Formula, Symmetry, Case, Functional, Remark, Result
Ir1 O12 Sc6, "R-3, #148", -, r²SCAN, -, formation energy from the elements -3.19 eV per atom
Hf1 O6 Sr1 Te1, "P-31c, #163", -, r²SCAN, -, root-mean-square displacement of Sr along one axis at 298 K 0.091 angstrom; root-mean-square displacement of Hf along one axis at 298 K 0.079 angstrom; root-mean-square displacement of Te along one axis at 298 K 0.068 angstrom; root-mean-square displacement of O along one axis at 298 K 0.092 angstrom
NiCr2V3(PO4)6, P1, -, r2SCAN+U, -, minimum phosphorus–oxygen bond distance d_min 1.48 angstrom; minimum vanadium–oxygen bond distance d_min 1.83 angstrom; minimum nickel–oxygen bond distance d_min 1.96 angstrom; minimum chromium–oxygen bond distance d_min 2.01 angstrom
CaC8O4F4·4H2O, "P21/m, #11", -, r2SCAN+rVV10, -, me* along a 3.3 m_e; me*[010] 8.7 m_e
Co1 Ir3 Ni2, "C2/m, #12", -, r²SCAN, -, spontaneous magnetization 0.73 T; degree of spin polarisation at the Fermi energy -12 %
SrPtZn, Pnma, (210) surface, r²SCAN, -, workfunction 2.84 eV
Ac1 Rb2 S3 Te1 Y1, "Pm, #6", -, PET-MAD-S 1.6 (machine-learned potential), -, formation energy from the elements -2.03 eV per atom
NiGe(011) (Pnma) contact to CaMg2N2(10-11) (P-3m1), -, -, r2SCAN+rVV10 with HSE06 band edges, this method failed a lab check: a barrier's change between two metals on one substrate, electron injection barrier 1.48 eV; hole injection barrier 1.82 eV
ordered Ge0.25Si0.75C, "I-42m, #121", temperature: 300, HSE, -, "κph at 300 K along the most thermally conductive direction, from the BTE at the HSE06 level 196.48 W/m·K; mean phonon thermal conductivity κph at 300 K for isotopically pure material (Boltzmann transport, HSE06) 247.59 W/m·K; Γ_4ph/Γ_total of heat-carrying modes (300 K, BTE, HSE06) 1.0 %; HSE06 BTE mean free path Λ50 at 50% thermal conductivity accumulation at 300 K 741.5 nm; κL along a at 300 K (HSE06, BTE) 196.48 W/m·K; BTE-calculated LTC along the b axis at 300 K using HSE06 196.48 W/m·K"
MgWO4, P2/c, holes, r2SCAN + SOC, -, Seebeck coefficient α for a doping density of 1e+18/cm³ at 600 K 755 uV/K; Seebeck coefficient α for a doping density of 1e+19/cm³ at 600 K 557 uV/K; Seebeck coefficient α for a doping density of 1e+20/cm³ at 600 K 363 uV/K; Seebeck coefficient α for a doping density of 1e+21/cm³ at 600 K 191 uV/K
NiPtCuGa, Pmmm, -, r²SCAN, -, interband contribution to ε2 at 0.5 eV 54; interband contribution to ε2 at 0.75 eV 82; interband contribution to ε2 at 1 eV 60; interband contribution to ε2 at 1.25 eV 36; interband contribution to ε2 at 1.5 eV 31; interband contribution to ε2 at 2 eV 22
ordered Rb0.8Na0.2I, "R-3m, #166", -, r2SCAN+rVV10, -, calculated minimum vertical band gap in the presence of SOC 4.01 eV
CoPt6Al, P4/mmm, -, EAM (force field), -, atomic volume 14.5 Å³/atom
P1 Rh1 S1, "Pca21, #29", -, r2SCAN shifted to the HSE06 gap, -, RI (long-wavelength limit) 3.71; electronic contribution to the dielectric constant 13.8; index of refraction at 589 nm 4.34; zero-frequency electronic birefringence Δn(0) 0.017; birefringence at a wavelength of 589 nm 0.068; photon energy at which the direct absorption coefficient reaches 1 μm⁻¹ 2.52 eV
h-BN, P63/mmc, C on N's site next to Mg on B's site, r²SCAN, -, "pairing energy ((C_N-Mg_B)^1+ from C_N^0 + Mg_B^1+, positive means attraction) 0.82 eV; pairing energy ((C_N-Mg_B)^0 from C_N^0 + Mg_B^0, positive means attraction) 1.00 eV"
In1 Nb1, "I4/mmm, #139", -, r²SCAN, -, mean imaginary dielectric constant ε₂ due to interband transitions at wavelengths of 800 to 2500 nm 26
K1 Rb1 S1, "Pnma, #62", "vacant K site (Va_K), in the growth that favours it most", r2SCAN+rVV10 with HSE06 band edges, further charges may be stable, E_form at the VBM (q = 0) 0.98 eV; E_form at the VBM (q = -1) 1.94 eV
antiperovskite Ce3AlN, "Pm-3m, #221", -, r²SCAN, -, average QTAIM charge of Ce 1.15 e; average QTAIM charge of Al -1.65 e; average QTAIM charge of N -1.79 e
NiRhP, P4/nmm, -, r²SCAN, -, mean Ni Bader volume 9.3 Å^3; mean Rh Bader volume 14.1 Å^3; mean P Bader volume 12.1 Å^3
Ni2 Rh1 S4, "Imma, #74", -, r²SCAN, -, atomic volume 15.5 Å³/atom
Fe1 O3 Sb1, "Pm, #6", -, BLYP, not the ground state, total magnetic moment per atom 0.99 μ_B/atom
C12H10CdN2O8, "P2/c, #13", "vacant C site (Va_C), site 4g at 0.44 0.29 0.53, in equilibrium with the phases into which the crystal would decompose", r2SCAN+rVV10 with HSE06 band edges, -, E_form at the VBM (q = 0) 0.51 eV; E_form at the VBM (q = -1) 4.24 eV
TlPF6, R-3m, -, PET-MAD-S 1.6 (machine-learned potential), -, formation energy from the elements -2.73 eV per atom
Hf1 Li1 O5 P1, "C2/c, #15", -, r2SCAN + SOC, -, spin splitting of the valence band 0.00 meV; valence-band linear Rashba/Dresselhaus spin-splitting coefficient 0.00 eV Å; energy separation of the spin-split conduction bands 0.00 meV; linear spin-splitting coefficient of the conduction band 0.00 eV Å
Ir1 Pd1 Ru1, "P3m1, #156", -, r²SCAN, -, B0 284 GPa
ThNi2(10-10) (P6/mmm) grown on GeO2(100) (P42/mnm), -, -, r2SCAN+rVV10, -, shortest film–substrate distance 1.88 angstrom; interfacial dipole energy -1.46 eV
Ag1 Zn1 Zr4, "P4/mmm, #123", -, r²SCAN, -, density of states at the Fermi level 0.81 per eV per atom
LiAg(BF4)2, P-3m1, -, r²SCAN, -, energy above the hull (EAH) 4 meV/atom; cohesion energy 4.83 eV per atom; density 3.35 g/cc
N1 Si3 Ti5, "P63/mcm, #193", -, r²SCAN, -, mean Ti Bader volume 9.9 Å^3; mean Si Bader volume 20.7 Å^3; mean N Bader volume 10.8 Å^3
Ba2ZnF6, Cmce, holes, r2SCAN + SOC, "The holes are so heavy that they may hop rather than move in bands, which the calculation assumes", Seebeck coefficient α for a doping density of 1e+18/cm³ at 900 K 846 uV/K; Seebeck coefficient α for a doping density of 1e+19/cm³ at 900 K 648 uV/K; Seebeck coefficient α for a doping density of 1e+20/cm³ at 900 K 449 uV/K; Seebeck coefficient α for a doping density of 1e+21/cm³ at 900 K 248 uV/K
HgCd2O3, Imm2, -, r²SCAN, "may be too low, without LO-TO splitting", highest lattice vibrational frequency 466 cm^-1
Al1 H4 Th2, "I4/mcm, #140", -, r²SCAN, -, C11 185 GPa; C12 60.3 GPa; C13 50.2 GPa; C33 222 GPa; C44 67.4 GPa; C66 67.0 GPa